DFT results

Nb5Ru (P4/mmm), +2% biaxial strain in the (001) plane by r2SCAN meta-GGA => strain normal to the (001) plane -1.676 %